Simulation summary

Task: estimate the r2SCAN result for K2Na3P3O10 (C2/c).
Answer: electron effective mass 0.57 m0

Task: estimate the vdW-DF-cx result for BrCsI2 (R-3m).
Answer: electron effective mass 0.65 m0

Task: estimate the r2SCAN+rVV10 result for CrSeBr (P3m1).
Answer: electron effective mass 0.96 m0

Task: estimate the r2SCAN+rVV10 result for C4H2Cl2N4O2 (C2/c).
Answer: electron effective mass 8.20 m0

Task: estimate the r2SCAN+U result for Mn5O13Sr5 (P4/m).
Answer: electron effective mass 0.82 m0

Task: estimate the r2SCAN+rVV10 result for ClF3 (Pnma).
Answer: electron effective mass 5.60 m0

Q: What does r2SCAN give for Fe2La2O5S2 (C2/m)?
A: The electron effective mass is 0.98 m0.

Task: estimate the r2SCAN+rVV10 result for Er7FeI12 (R-3).
Answer: electron effective mass 4.10 m0